crystal & space group & system & theory & remark & surface energy per unit area [J m⁻²] \\
\hline
GeS2 & Fd-3m & (110) surface & r²SCAN & - & 0.26 \\
GdFeNi4 (041) & Cmmm & - & r²SCAN & - & 2.06 \\
Ta3Si & P42/n & (100) surface, ending in Ta over Si and Ta & r²SCAN & - & 2.91 \\
Bi2MnScO6 (010) & C2/c & - & r²SCAN & - & 0.88 \\
AgInSn2 & P4/mmm & (110) surface, 9.3 Å film & r2SCAN+SOC & - & 0.35 \\
Nb7Mn6 (10-11) & R-3m & 12.6 Å film & PET-OMat-S (machine-learned potential) & - & 2.55 \\
Cu2Mg7O9 (1-21) & P-1 & terminated by 2 O over Cu2Mg7O5 & r²SCAN & - & 0.80 \\
MoIr5Al4 & P4/mmm & (101) surface, 11.4 Å film & BEEF-vdW & doubtful: it includes the strain energy of another functional's geometry & 2.78 \\
ScTiFeCo3GaAl (11-20) & R3m & - & r²SCAN & - & 2.04 \\
Ag2PtO3 (100) & Cm & - & r²SCAN & may be polar & 0.89 \\
Cr4Re (301) & I4/m & - & r²SCAN & - & 3.08 \\
MgCo2S4 & Fd-3m & (111) surface, ending in half a plane of Co over Mg & r²SCAN & - & 1.27 \\
ordered Ga0.75Al0.25P (310) & P-43m & - & r²SCAN & - & 1.17 \\
Ca3NiTi8F40 & Cm & (111) surface & r²SCAN & perhaps lowered by a distortion & 0.21 \\
HgSiS2F6 & P-1 & (110) surface & r²SCAN & - & 0.07 \\
LiNd2OsO6 & P21/c & (100) surface & r²SCAN & - & 1.18 \\
KNa3InGa3BiSb15 (101) & Pm & - & r2SCAN+rVV10 & may be polar & 0.53 \\
HfOs & Pm-3m & (100) surface & r²SCAN & - & 3.02 \\
RbBi2 & Fd-3m & (210) surface & r2SCAN+rVV10 & - & 0.36 \\
AsTeCl (01-12) & P3c1 & - & r2SCAN+rVV10 & perhaps lowered by a distortion & 0.29 \\
Nd3GdAl4O12 (12-1) & Pm & - & r²SCAN & - & 1.58 \\
CrAlSi & I4mm & (001) surface & r²SCAN & - & 1.60 \\
Mn3GeC (101) & I4/mcm & terminated by a half layer of C over Mn & r²SCAN & - & 1.78 \\
Ti5Ni8Al3 (110) & Pm-3m & no spin & r²SCAN & - & 1.85 \\